DFT results

Ni2O7Tl2 (Imma) by perturbation theory (r²SCAN+U) => AMSET input high-frequency relative permittivity 12.7
RaTe3 (P-421m), temperature: 600, bands: hse06, carriers: holes, doping: 19 by perturbation theory (r²SCAN) => AMSET input high-frequency relative permittivity 10.0
Ga4GeRu2Zn (P4_2/m), temperature: 600, bands: hse06, carriers: holes, doping: 19 by perturbation theory (r²SCAN) => AMSET input high-frequency relative permittivity 19.6
La3Cu3Bi2Sb2 (I213), temperature: 300, bands: hse06, carriers: holes, doping: 19 by perturbation theory (r²SCAN) => AMSET input high-frequency relative permittivity 23.6
AgHg2AlTe4 (I-42m), temperature: 600, bands: hse06, carriers: holes, doping: 19 by perturbation theory (r²SCAN) => AMSET input high-frequency relative permittivity 10.5
N2SeZr2 (P6_3/mmc) by perturbation theory (r²SCAN) => AMSET input high-frequency relative permittivity 9.3
Cu2CdSiTeS3 (Cm) by perturbation theory (r²SCAN) => AMSET input high-frequency relative permittivity 7.7
CdI2-type hafnium disulfide by perturbation theory (r²SCAN) => AMSET input high-frequency relative permittivity 7.5